Simulation summary

compound	space group	theory	remark	result
PdWZr6	I4/mmm	DFT-PBEsol	-	volume of the conventional unit cell 321.0 Å³; number of formula units Z 2
WMgO4	I41/a	MACE-MPA-0 (machine-learned potential)	-	cell volume (Z = 4) 278.1 Å³
Ta2C3	R-3m	DFT (r2SCAN)	-	cell volume V (hexagonal axes, 15 atoms) 167.7 Å³
VW3CN3	Amm2	hybrid DFT (HSE06)	-	cell volume V (Z = 2) 155.1 Å³
OsIrO4	Cmmm	DFT (r2SCAN)	-	volume of the conventional unit cell (12 atoms) 127.7 Å³
ScMg2SbO6	R3	DFT (r2SCAN)	-	volume of the conventional unit cell (hexagonal axes) 329.4 Å³; number of formula units Z 3; volume per atom 10.98 Å³
alpha-Si3N4	P31c	PET-OMat-S (machine-learned potential)	-	conventional cell volume (28 atoms) 298.7 Å³
AlSe	R3m	r2SCAN+D3(BJ)	-	volume of the unit cell (hexagonal axes, Z = 6) 298.2 Å³; volume per atom 24.85 Å³
SnNiGd	Pnma	PBE+U	-	unit cell volume 251.9 Å³; number of atoms in the cell 12; volume per atom 20.99 Å³
Be2Zr	Cmmm	hybrid DFT (HSE06)	-	cell volume 81.14 Å³; number of atoms in the cell 6
MoZr2GaN5	Pm	DFT (r2SCAN)	-	unit cell volume (Z = 2) 222.1 Å³
GeSiTe3	P-31m	hybrid DFT (HSE06)	-	unit cell volume 301.3 Å³; number of formula units Z 2
ordered Ba0.75Sr0.25HN	Imm2	DFT-PBEsol	-	unit cell volume (24 atoms) 406.0 Å³; volume per atom 16.92 Å³
In4Al4P3As5	Cm	MACE-MPA-0 (machine-learned potential)	-	cell volume (32 atoms) 802.8 Å³
VCrFeO7	Cc	DFT-PBE	-	cell volume V 1121 Å³; number of formula units Z 4
TaNi3	Pmmn	DFT (LDA)	-	conventional cell volume (Z = 2) 92.73 Å³; volume per atom 11.59 Å³
Cd2Zn4STe2Se3	Cm	Stillinger-Weber (force field)	-	unit cell volume 619.4 Å³; number of atoms in the cell 24; volume per atom 25.81 Å³
Ga3C	R-3m	PET-OMat-S (machine-learned potential)	-	volume of the conventional unit cell (hexagonal axes) 177.9 Å³; number of formula units Z 3; volume per atom 14.83 Å³
B5P2AsSb2	P1	PBEsol+D3(BJ)	-	conventional cell volume 138.9 Å³; number of atoms in the cell 10
SnAg2MgTe2Se2	Fmm2	hybrid DFT (HSE06)	-	unit-cell volume (32 atoms) 976.1 Å³; volume per atom 30.50 Å³
Na2CdSn	P63/mmc	DFT-PBE	-	unit cell volume 226.2 Å³; number of atoms in the cell 8
VZrHfS6	Cm	rVV10	-	unit cell volume (Z = 2) 384.9 Å³; volume per atom 21.38 Å³
Be6NbO10B	P2	DFT (r2SCAN)	-	volume of the conventional unit cell (36 atoms) 320.8 Å³
SnInCu2Pd2	I4mm	hybrid DFT (HSE06)	-	conventional cell volume (Z = 2) 201.3 Å³
V2MnO5	Cmcm	DFT (r2SCAN)	-	cell volume V 416.6 Å³; number of formula units Z 4
CaAg2ZrO4	P2/c	DFT (r2SCAN)	-	unit-cell volume (16 atoms) 248.0 Å³
Mn3Pt2	P4/mmm	DFT-PBEsol	not the ground state; doubtful	conventional cell volume (10 atoms) 136.1 Å³
NiCoRu2	Pmmm	PET-OMat-S (machine-learned potential)	-	unit cell volume 49.09 Å³; number of atoms in the cell 4; volume per atom 12.27 Å³
Zn4SSe2Te	R3m	hybrid DFT (HSE06)	-	unit cell volume (hexagonal axes, 24 atoms) 569.7 Å³; volume per atom 23.74 Å³
Ni2SiS4	P4/nmm	r2SCAN+rVV10	-	unit-cell volume (14 atoms) 282.1 Å³
GaIn2Zr	P4/mmm	DFT (r2SCAN)	-	unit cell volume 82.69 Å³; number of formula units Z 1
TiCa2GeO6	I4/m	MACE-MPA-0 (machine-learned potential)	-	unit cell volume 222.2 Å³; number of atoms in the cell 20; volume per atom 11.11 Å³